Task: estimate the DFT-HSE06 result for Na2Al2As3 [P21/c].
Answer: shortest bond length from Al to its first coordination sphere 2.447 Å and longest Al bond length in the first coordination shell 2.573 Å